First-principles data

Calculations on rhombohedral dicalcium nitride (Ca₂N) [R-3m, #166] with r2SCAN+rVV10 yield a formation energy of -0.93 eV/atom.

Calculations on Y3SnS2 [P-3m1] with r2SCAN meta-GGA yield a formation energy of -1.74 eV/atom.

With r2SCAN meta-GGA, we obtain for triclinic strontium bismuth vanadium oxide (Sr₃Bi₂V₃O₁₄) [P-1, #2] a formation energy of -2.55 eV/atom.

Calculations on a random alloy of Zr3.75Sc1.25Si3 [P63/mcm] with r2SCAN meta-GGA yield a formation energy of -0.84 eV/atom.